At the DFT (PBEsol) level, tetragonal HfCuSi2(102) (space group P4/nmm, no. 129) shows a surface energy γ of 1.96 J/m2.